r²SCAN+U gives a neutral vacancy on the oxygen sublattice in double perovskite La2NiO6Ru (4e (0.25, 0.7, 0.04), O-rich environment) a Δμ_tot of 0.0 μ_B.

r²SCAN+U predicts that a neutral vacancy on the tin sublattice in MoO6Sn2 (#136) (in the tin-rich limit) has a Δμ_tot of 2 μ_B.

r2SCAN predicts that a neutral vacancy on the barium sublattice in perovskite barium hafnium sulfide (in the barium-rich limit) has a Δμ_tot of 0.0 μ_B.

r2SCAN gives a neutral vacancy on the zinc sublattice in P2S8Zn3 (#118) (4h site at (0, 0.5, 0.02), Zn-rich conditions) a Δμ_tot of 0.0 μ_B.